{"compound": "amorphous Te₈₉Sn₁₁", "method": "r2SCAN+rVV10", "remark": "a learned potential made the glass; its conductivities tend to be high", "minimum thermal conductivity κ_min at room temperature from the Cahill model [W/m-K]": 0.24, "Cahill–Pohl κ_min in the high-temperature limit [W/m-K]": 0.24, "speed of sound (longitudinal) [km s⁻¹]": 2.25, "transverse sound velocity [km s⁻¹]": 1.21}